DFT results

We ran r2SCAN on Be$_2$CaAsP [Pnma, No. 62] and found that its unit-cell volume is 325.4 Å³ and its number of formula units Z is 4.

When CoMnSe3 [Pca21] is calculated with r2SCAN+rVV10, the cell volume V is 359.2 Å³, the number of atoms in the cell is 20 and the volume per atom is 17.96 Å³.

When RbTiTe2 [C2/c] is calculated with r2SCAN+rVV10, the unit-cell volume (16 atoms) is 607.8 Å³ and the volume per atom is 37.99 Å³.

When Ru$_4$TiGe$_3$ [I4/mmm, No. 139] is calculated with PBEsol, the volume of the conventional unit cell is 216.7 Å³ and the number of formula units Z is 2.

When BaZn2Ga2 [P4/nmm] is calculated with PBE, the cell volume V is 226.9 Å³ and the number of formula units Z is 2.

When ordered CdS$_{0.25}$Se$_{0.5}$Te$_{0.25}$ [P3m1, No. 156] is calculated with PBEsol, the unit cell volume (8 atoms) is 229.3 Å³.

When Ba2Ga [C2/m] is calculated with optB86b-vdW, the unit-cell volume is 525.7 Å³ and the number of atoms in the cell is 12.

When Ti$_2$ScSi$_2$ [P4/mbm, No. 127] is calculated with r2SCAN, the volume of the unit cell is 162.2 Å³ and the number of formula units Z is 2.

We ran HSE06 on V$_3$TiO$_6$ [R3, No. 146] and found that its unit cell volume (hexagonal axes) is 306.0 Å³ and its number of atoms in the cell is 30.

We ran PBEsol on Rh6CuNiAl4 [I4/mmm] and found that its unit cell volume is 309.0 Å³ and its number of atoms in the cell is 24.

When HfTa3Si4 [Pmm2] is calculated with PBE, the unit cell volume is 132.4 Å³, the number of atoms in the cell is 8 and the volume per atom is 16.55 Å³.

We ran PBEsol on AgNi$_7$ [Fm-3m, No. 225] and found that its volume of the unit cell is 357.8 Å³ and its number of formula units Z is 4.

We ran r2SCAN on Ta$_2$HfB$_6$ [P6/mmm, No. 191] and found that its cell volume V is 83.97 Å³, its number of formula units Z is 1 and its volume per atom is 9.330 Å³.

When hexagonal mercuric oxide is calculated with PBE+D3(BJ), the cell volume is 103.6 Å³ and the number of formula units Z is 3.

When Lu$_2$NBi [P4/nmm, No. 129] is calculated with PBEsol, the unit-cell volume (8 atoms) is 169.7 Å³ and the volume per atom is 21.21 Å³.

We ran r2SCAN on iron disilicide (FeSi$_2$) [C2/m, No. 12] and found that its volume of the conventional unit cell is 144.4 Å³ and its number of atoms in the cell is 12.

We ran r2SCAN on LiFeC$_2$O$_6$ [R-3, No. 148] and found that its unit cell volume (hexagonal axes, 30 atoms) is 277.2 Å³.

We ran PBEsol on InHCl [I4/mmm] and found that its unit cell volume is 295.5 Å³, its number of formula units Z is 4 and its volume per atom is 24.63 Å³.

We ran HSE06 on CuHg$_7$ [I4/mmm, No. 139] and found that its unit cell volume is 365.4 Å³, its number of formula units Z is 2 and its volume per atom is 22.84 Å³.

We ran PBEsol on Cd$_3$SbBr$_2$Cl [Pm, No. 6] and found that its conventional cell volume (Z = 1) is 258.9 Å³ and its volume per atom is 36.99 Å³.

We ran PBE on Na4WO5 [P4/n] and found that its unit cell volume (Z = 2) is 265.4 Å³.

We ran PBE on titanium(III) oxide (Ti$_2$O$_3$) [R-3m, No. 166] and found that its unit-cell volume (hexagonal axes) is 352.9 Å³ and its number of formula units Z is 3.

When Ba2Ni2Sb2N [C2/m] is calculated with r2SCAN, the conventional cell volume is 337.7 Å³ and the number of formula units Z is 2.

We ran LDA on Mo$_2$S$_3$Se [P3m1, No. 156] and found that its cell volume is 104.8 Å³ and its number of formula units Z is 1.